Computed values

Crystal & Symmetry & Theory & Result \\
\hline
anti-Ruddlesden–Popper Ca4As2O & - & SevenNet-0 (machine-learned potential) & cell volume V (Z = 2) 323.1 Å³ \\
lithium aluminum disulfide (LiAlS2) & P3m1, trigonal & r2SCAN+D3(BJ) & cell volume 77.71 Å³; number of atoms in the cell 4 \\
ZrPdPtTl & F-43m, cubic & GGA-PBEsol & unit cell volume 286.5 Å³; number of formula units Z 4 \\
copper ferrite (CuFe2O4) & C2/c, monoclinic & r2SCAN+rVV10 & cell volume 289.0 Å³; number of formula units Z 4 \\
Pb2HgS3 & Immm, orthorhombic & GGA-PBEsol & unit cell volume (Z = 2) 287.2 Å³ \\
Cu2ZnGeS3Te & Cm, monoclinic & GGA-PBEsol & unit cell volume 320.5 Å³; number of formula units Z 2; volume per atom 20.03 Å³ \\
Sn4C2TeSe & P-6m2 & r2SCAN+SOC & unit cell volume 162.7 Å³; number of atoms in the cell 8 \\
CdSbAs & I212121, orthorhombic & r2SCAN+rVV10 & volume of the conventional unit cell (Z = 4) 331.7 Å³ \\
Cs2AgGaCl6 & P4/mmm, tetragonal & SevenNet-0 (machine-learned potential) & conventional cell volume (Z = 1) 295.8 Å³ \\
Cu3Au-type PtNi3 & - & PET-OMat-S (machine-learned potential) & conventional cell volume 48.44 Å³; number of atoms in the cell 4; volume per atom 12.11 Å³ \\
BaPdGa2Ge & I4mm, tetragonal & r²SCAN & conventional cell volume 218.4 Å³; number of atoms in the cell 10 \\
Pb6SSe5 & C2/m & GFN1-xTB (tight binding) & cell volume V 611.3 Å³; number of formula units Z 2; volume per atom 25.47 Å³ \\
MgTaRu2 & Fm-3m, cubic & r2SCAN+rVV10 & volume of the unit cell (Z = 4) 238.7 Å³ \\
Zr2Ni3Sn2 & R3m, rhombohedral & GGA-PBEsol & volume of the conventional unit cell (hexagonal axes) 350.0 Å³; number of atoms in the cell 21 \\
Cs2FeCdSi6N6 & Fm-3m, cubic & GGA-PBE & volume of the unit cell (Z = 4) 1810 Å³ \\
Sr2Ru4GaGeAs2 & Amm2 & PET-OMat-S (machine-learned potential) & conventional cell volume (20 atoms) 395.7 Å³ \\
Sr2InRuO6 & P21/c, monoclinic & GGA-PBE & unit cell volume 268.2 Å³; number of formula units Z 2 \\
spinel tin nitride & Fd-3m, cubic & PET-MAD-S 1.6 (machine-learned potential) & unit cell volume (56 atoms) 738.0 Å³ \\
Zn2ZrTiO6 & R3, rhombohedral & GGA-PBE & unit cell volume (hexagonal axes, 30 atoms) 340.8 Å³ \\
Sc3RhC4 & C2/m & r²SCAN & cell volume 370.9 Å³; number of formula units Z 4 \\
cubic barium titanate & Pm-3m, cubic & GGA-PBEsol & unit cell volume 62.67 Å³; number of formula units Z 1; volume per atom 12.53 Å³ \\
MgMn3Pd12 & P4/mmm & r²SCAN & volume of the conventional unit cell (Z = 1) 238.9 Å³ \\
Sc3Pd2Ga4 & P-6, hexagonal & rev-vdW-DF2 & conventional cell volume 157.2 Å³; number of atoms in the cell 9 \\
Sr2Ag2Al & Immm, orthorhombic & HSE & cell volume V 278.8 Å³; number of formula units Z 2 \\
InAlO2 & Pna21, orthorhombic & r²SCAN & volume of the unit cell 231.2 Å³; number of formula units Z 4 \\
(C2H3N)2(Br2) & C2/m, monoclinic & r2SCAN+D4 & unit cell volume 385.6 Å³; number of formula units Z 2; volume per atom 13.77 Å³ \\
Fe2Cr3O12 & Pbcn & r2SCAN+U+rVV10 & unit-cell volume 965.6 Å³; number of atoms in the cell 68 \\
pyroxene NaMnGe2O6 & - & GGA-PBEsol & unit cell volume (Z = 4) 464.4 Å³ \\
NiO2 & R-3m & r2SCAN+U & unit cell volume (hexagonal axes) 92.43 Å³; number of formula units Z 3; volume per atom 10.27 Å³ \\
Sn3HgSeTe3 & Amm2, orthorhombic & GGA-PBEsol & unit cell volume (Z = 2) 472.3 Å³ \\
YFCl2 & P63/mmc, hexagonal & r2SCAN+D3(BJ) & conventional cell volume 170.0 Å³; number of atoms in the cell 8 \\
Ni4Ag5 & I4/mmm & r²SCAN & cell volume 258.7 Å³; number of formula units Z 2; volume per atom 14.37 Å³ \\